First-principles data

compound	space group	theory	result
monoclinic Ag4Cd2SiGeSe4Te4	C2, monoclinic	r2SCAN	unit cell volume 928.2 Å³; number of atoms in the cell 32
trigonal BaCrReO6	P312, trigonal	r2SCAN+U	conventional cell volume 131.8 Å³; number of formula units Z 1
double perovskite Ba2ZnMoO6	-	PBEsol	unit cell volume 524.6 Å³; number of atoms in the cell 40
trigonal YSc2C2	P-3m1, trigonal	PBEsol	unit cell volume 88.29 Å³; number of formula units Z 1